We ran vdW-DF-cx on trigonal In5GaN5As [P3m1] and found that its unit cell volume is 204.7 Å³ and its number of formula units Z is 1.
We ran r2SCAN on rhombohedral Sr4Ti3Nb2O15 (strontium titanium niobium oxide) [R-3m] and found that its cell volume (hexagonal axes) is 909.4 Å³ and its number of formula units Z is 3.
We ran PBEsol on hexagonal intermetallic Cu5Sn [P-6m2] and found that its cell volume (6 atoms) is 83.40 Å³.
When β-tin Si is calculated with GFN1-xTB (tight binding), the cell volume is 67.27 Å³ and the number of atoms in the cell is 4.
When tetragonal intermetallic PdNi2Sn [P4/mmm] is calculated with r2SCAN, the unit cell volume (Z = 1) is 55.21 Å³ and the volume per atom is 13.80 Å³.
When LiGaO2 [Pna21] is calculated with r2SCAN, the conventional cell volume is 172.3 Å³ and the number of atoms in the cell is 16.
When trigonal intermetallic Cu3Al [P-3m1] is calculated with SevenNet-0 (machine-learned potential), the volume of the unit cell is 50.19 Å³, the number of formula units Z is 1 and the volume per atom is 12.55 Å³.
We ran PBEsol on wurtzite ZnO [P6_3mc] and found that its unit cell volume is 47.16 Å³ and its number of atoms in the cell is 4.
When monoclinic ordered Zr0.5Ti0.5Se3 [Pm] is calculated with r2SCAN+D3(BJ), the volume of the unit cell is 182.5 Å³ and the number of atoms in the cell is 8.
We ran r2SCAN+rVV10 on TlIn7N8 [P3m1] and found that its unit cell volume is 251.0 Å³ and its number of atoms in the cell is 16.
When TiMoCu2 [P4mm] is calculated with optB88-vdW, the unit cell volume is 56.50 Å³ and the number of atoms in the cell is 4.
We ran LDA on CaAg4Cd2Sn [R-3m] and found that its conventional cell volume (hexagonal axes) is 465.7 Å³ and its number of atoms in the cell is 24.
We ran MACE-MPA-0 (machine-learned potential) on rhombohedral NaAg2YCl6 (sodium silver yttrium chloride) [R3] and found that its volume of the conventional unit cell (hexagonal axes) is 791.4 Å³ and its number of formula units Z is 3.
When tetragonal intermetallic Fe4Pt [I4/m] is calculated with r2SCAN, the unit cell volume is 126.2 Å³ and the number of atoms in the cell is 10.
We ran r2SCAN on orthorhombic intermetallic AgAu6Al2 [Amm2] and found that its unit cell volume (18 atoms) is 329.0 Å³.
We ran r2SCAN on triclinic Sr4BiRuV6O22 [P1] and found that its unit cell volume (34 atoms) is 468.5 Å³ and its volume per atom is 13.78 Å³.
We ran HSE06 on Zr4Ru [I4/m] and found that its unit-cell volume is 206.8 Å³ and its number of atoms in the cell is 10.
When cubic intermetallic ScTaFe2 [Fm-3m] is calculated with r2SCAN, the unit cell volume (Z = 4) is 227.7 Å³ and the volume per atom is 14.23 Å³.
When chalcopyrite-type LiPN2 is calculated with PBEsol, the cell volume V (Z = 4) is 149.0 Å³ and the volume per atom is 9.315 Å³.
We ran r2SCAN on trigonal BaRu(AsO4)2 [P-3] and found that its conventional cell volume is 169.6 Å³ and its number of formula units Z is 1.
When hexagonal intermetallic Rh3Pb2Bi [P-62m] is calculated with r2SCAN, the cell volume V (6 atoms) is 126.9 Å³.
We ran r2SCAN+rVV10 on monoclinic Ga2S3 [Cc] and found that its unit cell volume is 428.6 Å³, its number of formula units Z is 4 and its volume per atom is 21.43 Å³.
When trigonal ordered Mg0.2Zn0.8O [P3m1] is calculated with r2SCAN, the unit cell volume is 236.2 Å³ and the number of atoms in the cell is 20.
When orthorhombic Zr2CSi [Pmm2] is calculated with PBE, the unit cell volume is 66.94 Å³ and the number of formula units Z is 1.